DFT results

crystal & symmetry & system & method & remark & result \\
\hline
amorphous O₆₆.₆₇Ti₃₃.₃₃ & - & Ti-site S (S_{Ti}), mean of the individual site values & HSE06 & this method failed its lab check; a learned potential made the glass & (2+/0) transition level above the valence band 3.07 eV; (2+/0) transition level below the conduction band 1.17 eV \\
2H-MoTe₂ & P6₃/mmc & Te-site N (N_{Te}) & HSE06 & - & (0/1-) acceptor level above the valence band 0.55 eV; (0/1-) acceptor level below the conduction band 0.65 eV \\
Ca₂ClO₄V & Pbcm & vanadium-site Mo (Mo_{V}) & HSE06 & - & (1+/0) donor level above the valence band 3.56 eV; (1+/0) donor level below the conduction band 1.37 eV \\
Ba₂HfO₄ & I4/mmm & Ba-site K (K_{Ba}) & HSE06 & further charges may be stable & (1+/1-) transition level above the valence band 0.55 eV; (1+/1-) transition level below the conduction band 4.30 eV \\